Simulation summary

Calculations on CdPb<sub>4</sub>Se<sub>5</sub> in R-3m, #166 with LDA yield a conventional cell volume (hexagonal axes, 30 atoms) of 779.3 Å³.